1. Sn3SSeTe in P3m1: LDA cell volume V (Z = 1) 160.2 Å³
2. InAl2GaAs2P2 in Pmm2: WC cell volume V 182.5 Å³, number of formula units Z 1
3. La4Pd3PtBi4 in P-43m: r²SCAN cell volume V 332.6 Å³, number of atoms in the cell 12
4. Ir7Ni3 in C2/m: SevenNet-0 (machine-learned potential) cell volume V (20 atoms) 270.8 Å³
5. HfSi3 in Cmcm: GGA-PBEsol cell volume V 253.6 Å³, number of atoms in the cell 16, volume per atom 15.85 Å³
6. chalcopyrite CuTlTe2: HSE cell volume V (Z = 4) 503.5 Å³
7. HfSn3O8 in Pm: PET-OMat-S (machine-learned potential) cell volume V (12 atoms) 170.7 Å³
8. cubic perovskite SrRuO3: GGA-PBE (remark: not the ground state) cell volume V 62.67 Å³, number of atoms in the cell 5
9. IrAlCu6 in P4/mmm: PET-MAD-S 1.6 (machine-learned potential) cell volume V 97.40 Å³, number of formula units Z 1
10. Pd6Au5Zn in Cmmm: r²SCAN cell volume V (Z = 2) 382.6 Å³
11. L12 Ni3Pt in Pm-3m: LDA cell volume V 45.15 Å³, number of atoms in the cell 4, volume per atom 11.29 Å³
12. MgCdZn2O4 in P1: GGA-PBEsol cell volume V 215.5 Å³, number of atoms in the cell 16, volume per atom 13.47 Å³